Pd2SiSb (space group P21/m) / r2SCAN / unit cell volume (Z = 2): 143.4 Å³
Ti2Si3C5 (space group P3m1) / PET-OMat-S (machine-learned potential) / volume of the unit cell (10 atoms): 115.8 Å³
titanium molybdenum carbide TiMoC2 (space group R3m) / r²SCAN+rVV10 / volume of the conventional unit cell (hexagonal axes): 122.6 Å³ / number of atoms in the cell: 12
sodium zirconium sulfide NaZrS2 (space group R-3m) / HSE06 / unit cell volume (hexagonal axes): 235.9 Å³ / number of formula units Z: 3
Pd9ZnBi2 intermetallic (space group P4/mmm) / r2SCAN / cell volume V (Z = 1): 195.6 Å³
Pb4Sb2O (space group I4mm) / TM / volume of the unit cell (Z = 2): 388.6 Å³
YLuSb2O8 (space group C2) / SevenNet-0 (machine-learned potential) / cell volume V: 301.0 Å³ / number of formula units Z: 2
SnGeSi6 (space group Cm) / LDA / cell volume: 340.4 Å³ / number of formula units Z: 2
CuGaSiO4 (space group Cc) / PBE / volume of the conventional unit cell (28 atoms): 330.9 Å³
LaPdGa5 (space group P4/mmm) / PBEsol / conventional cell volume (Z = 1): 135.2 Å³
NaSnF2I (space group P21/m) / HSE06 / cell volume (10 atoms): 237.2 Å³
strontium titanium oxide SrTiO3 (space group Amm2) / PET-MAD-S 1.6 (machine-learned potential) / unit cell volume (Z = 2): 119.5 Å³
IrPS (space group P213) / PBEsol / cell volume V (12 atoms): 178.6 Å³ / volume per atom: 14.89 Å³
Sc3ZnAl3Ge2 (space group P-62m) / r2SCAN / cell volume V: 158.0 Å³ / number of formula units Z: 1 / volume per atom: 17.55 Å³
cobalt fluoride CoF2 (space group P-3m1) / r²SCAN+U / volume of the conventional unit cell: 139.4 Å³ / number of formula units Z: 4
RbAuCl4 (space group P21/c) / LDA / unit cell volume (Z = 4): 635.0 Å³